r²SCAN predicts that CaGaGe (No. 12) has a Ga quadrupolar coupling constant CQ (absolute value) of 15.9 MHz, a highest Ga NQR frequency of 8.60 MHz, an electric field gradient (EFG) Vzz at germanium nuclei of 4.63 ×10²¹ V/m², an EFG asymmetry parameter η at the Ge site of 0.47, a Ge quadrupolar coupling constant CQ (absolute value) of 21.9 MHz and a highest Ge NQR frequency of 3.59 MHz.
r²SCAN gives CaRhPdP2 (No. 119) (remark: metallic, and in good metals electrons carry most of the heat) a κe (Wiedemann–Franz, 300 K) of 25 W/(m·K), a Pugh's ratio B/G of 2.90, a longitudinal sound velocity of 5.54 km s⁻¹, a speed of sound (transverse waves) of 2.69 km s⁻¹, a mean acoustic wave velocity of 3.03 km s⁻¹, a θD of 357 K and a lower limit of lattice thermal conductivity of 0.96 W/(m·K).
r2SCAN with HSE06 band edges gives a Zr_Y center in YCuW2O8 (No. 2) (remark: further charges may be stable) a zero-phonon line energy E_ZPL for capture of a hole by the defect with charge 0 of 1.68 eV, an E_rel (h⁺ capture at q = 0) of 0.55 eV, an average vibrational quantum for hole capture by a center of charge 0 of 69 meV, a Huang–Rhys factor (lower bound) for hole capture in the 0 charge state of 7.9, a ΔEb (classical, nonradiative hole capture, q = 0) of 0.59 eV and a PL peak position for radiative hole capture by the 0 charge state of 1.13 eV.
r2SCAN+rVV10 gives ordered CsMg0.5Zn0.5Cl3 (No. 166) a formation energy from the elements of -2.10 eV per atom.
r²SCAN gives CaAg2GeS4 (P-42m) a bulk modulus of 53 GPa.
HSE06+D3 gives MoSe2 (P-6m2) (at 1 GPa) a volumetric change of -2.657 %.
r2SCAN+U+rVV10 predicts that CaMn(HAsO4)2·2H2O (No. 2) has a separation of the two highest valence bands in the VBM spin channel of 0.02 eV.
r2SCAN+rVV10 gives BiCu2AlSe4 (No. 121) a ∂Eg/∂p of -18.8 meV/GPa, a theoretical hydrostatic deformation potential of the gap (dE_g/dlnV) of 1.21 eV, a theoretical slope of the minimum direct gap vs. ln(V/V0) of 1.02 eV and a K of 64.2 GPa.
r2SCAN+rVV10 predicts that Ba4O3 (No. 215) has an elastic constant C11 of 42.8 GPa, an elastic constant C12 of 31.4 GPa and an elastic constant C44 of 12.9 GPa.
PET-OMat, harmonic, on a structure that the potential relaxed and DFT didn't predicts that Nb2SeS2 (C2221) has a lowest Γ-point optical phonon frequency from a machine-learned potential (negative if imaginary) of 70 cm^-1, a ML-potential frequency of the top Gamma-point phonon excluding the LO shift of 391 cm^-1, a lowest cell-doubling zone-boundary phonon frequency (MLIP, imaginary modes shown as negative) of 45 cm^-1, a frequency of the most unstable phonon mode with a machine-learned interatomic potential (negative, or 0 if all modes are stable) of 0 cm^-1, a maximum phonon frequency (machine-learning potential) of 391 cm^-1 and a MLIP-predicted mean phonon wavenumber of 232 cm^-1.
r²SCAN predicts that Sr2Pd6GaSn (C2/m) has a Ga quadrupolar coupling constant CQ (absolute value) of 53.5 MHz, a highest Ga NQR frequency of 26.8 MHz, an electric field gradient (EFG) Vzz at tin nuclei of -21.8 ×10²¹ V/m² and an EFG asymmetry parameter η at the Sn site of 0.06.
OFR2 gives In2MnCuF6 (Fm-3m) a theoretical energy gap of 0.00 eV.
HSE predicts that a N_i center in a-Si40N40O20 (remark: this method missed its lab check in oxides; a learned potential made the glass) has a standard deviation over sites of the vertical charge transition level above the VBM, charge +1 to 0 of 0.28 eV, a standard deviation over sites of the vertical charge transition level above the VBM, charge 0 to +1 of 0.30 eV and a standard deviation over sites of the vertical charge transition level above the VBM, charge 0 to -1 of 0.75 eV.
r²SCAN predicts that Ag4Au4Bi (No. 139) has an intraband plasma frequency of 5.85 eV, a root-mean-square Fermi velocity of 9.21 ×10⁵ m/s, an electrical resistivity times electron MFP of 13.8 ×10⁻¹⁶ Ω m², a minimum plasma energy ħω_p of 5.81 eV, a largest principal value of ωp of 5.91 eV and a ρ0λ along the best axis of 12.8 ×10⁻¹⁶ Ω m².
r²SCAN predicts that Y3Pt2 (No. 164) has an ε1 at 633 nm of -3.7 and an imaginary part of the dielectric constant at a wavelength of 633 nm of 13.
GGA-PBEsol gives ordered Na2Ba0.75Sr0.25MgP2O8 (No. 147) a cell volume per atom of 12.0 Å³ per atom.
HSE06+SOC predicts that free carriers (electrons) in Ba2HfSe2S2 (No. 139) has a highest power factor normalised by the relaxation time at 300 K of 7.1 ×10¹⁰ W/(m K² s), a highest power factor normalised by the relaxation time at 600 K of 14 ×10¹⁰ W/(m K² s) and a highest power factor normalised by the relaxation time at 900 K of 20 ×10¹⁰ W/(m K² s).
r²SCAN predicts that SrPAs (No. 63) has a theoretical energy gap of 0.00 eV.
r2SCAN with HSE06 band edges predicts that a Mn_Ta center in LaTa3O9 (No. 62) (Wyckoff site 4a, x = 0, y = 0, z = 0) (remark: further charges may be stable) has a zero-phonon line energy E_ZPL for capture of a hole by the defect with charge -2 of 2.76 eV, an E_rel (h⁺ capture at q = -2) of 1.04 eV, an average vibrational quantum for hole capture by a center of charge -2 of 73 meV, a Huang–Rhys factor (lower bound) for hole capture in the -2 charge state of 14.3, a ΔEb (classical, nonradiative hole capture, q = -2) of 0.71 eV and a PL peak position for radiative hole capture by the -2 charge state of 1.71 eV.
r2SCAN+rVV10 gives Sr2Rh2Br (No. 194) an average QTAIM charge of Sr of 1.40 e, an average QTAIM charge of Rh of -0.96 e and an average QTAIM charge of Br of -0.89 e.
r²SCAN predicts that D019 Mg3Sn has a width of the energy range where the principal components of Re ε differ in sign of 0.00 eV and an avg. Im ε_inter for λ from 800 to 2500 nm of 52.
HSE gives PbCdI4 (No. 12) a theoretical lowest direct bandgap of 3.29 eV, a theoretical Eg (with SOC) of 2.57 eV and a theoretical smallest direct gap including spin–orbit coupling (SOC) of 2.66 eV.
r²SCAN gives the (100) surface of Np(P2S6)2 (I41/a) (ending in PS over S, from the bulk band edges) a VBM depth below vacuum of 6.63 eV.
r²SCAN predicts that Ca2Mg2PuN4 (C2/m) has a cell volume per atom of 15.2 Å³ per atom.
r2SCAN+SOC predicts that hole-type charge carriers in CsTcO4 (No. 62) (remark: The holes are so heavy that they may hop rather than move in bands, which the calculation assumes) has a Seebeck coefficient at 300 K and a carrier concentration of 1e+18 cm⁻³ of 800 uV/K, a Seebeck coefficient at 300 K and a carrier concentration of 1e+19 cm⁻³ of 602 uV/K, a Seebeck coefficient at 300 K and a carrier concentration of 1e+20 cm⁻³ of 404 uV/K and a Seebeck coefficient at 300 K and a carrier concentration of 1e+21 cm⁻³ of 211 uV/K.
HSE predicts that an I_Se center in Hg2P2Se6 (No. 15) (8f site at (0.21, 0.11, 0.16)) has a trap level Et − Ev (+/-) of 1.44 eV and a trap depth Ec − Et (+/-) of 0.45 eV.
DD-RSH-CAM gives Cs2Pb2O3 (No. 88) a theoretical DD-RSH-CAM band gap of 4.83 eV.
Boltzmann equation in the hybrid HSE06 gives Sc2HfO5 (Cmc21) a relative coherence contribution to the lattice thermal conductivity at 300 K (BTE, HSE06) of 3.04 %, a max-to-min anisotropy ratio of the phonon thermal conductivity at 300 K from HSE06 BTE calculations of 1.39, a smallest eigenvalue of κ_lat (HSE06, phonon BTE, T = 300 K) of 10.20 W/(m·K), a HSE06-BTE average phonon linewidth normalized by frequency at 300 K of 1.72 % and a Tr(κph)/3 at 300 K at the HSE06 level of 12.7 W/(m·K).
PBEsol+DMFT at 600 K with a fixed double counting gives Fe6Ga2B (No. 225) (double counting: fixed, bands: pbesol, kelvin: 600) a relative DMFT spectral weight of the magnetic ions at the poorer gap edge (taken as 0 for no gap or a gap set by a wide band) of 0.00 % and a DMFT average long-lived local moment per Fe atom of 1.41 μB.
r²SCAN predicts that Remeika phase Sm3Ir4Sn13 has a minimum Ir–Sn interatomic distance of 2.67 Å, a distance between nearest tin atoms of 2.96 Å and a minimum Sm–Sn interatomic distance of 3.41 Å.
r²SCAN predicts that BaSrSi (No. 62) has a minimum Sr–Si interatomic distance of 3.23 Å and a minimum Ba–Si interatomic distance of 3.39 Å.
B3LYP predicts that zinc-blende AlP (No. 216) has a C33 of 134 GPa, a C44 of 68.6 GPa and a C66 of 68.6 GPa.